DFT results

Crystal & Symmetry & Functional & Absorption of a small sphere in water (400 to 700 nm) [μm²/μm³] & Absorption of a small sphere in water (700 to 1350 nm) [μm²/μm³] \\
\hline
AuZn$_4$ & I4/m & DFT (r2SCAN) & 10 & 1.6 \\
ZrPd$_6$Zn & P4/mmm & DFT (r2SCAN) & 10 & 3.9 \\
Pt3Ga & P4/mbm & DFT (r2SCAN) & 10 & 4.0 \\
Pd$_2$AgGa$_2$ & P4/mbm & DFT (r2SCAN) & 18 & 8.0 \\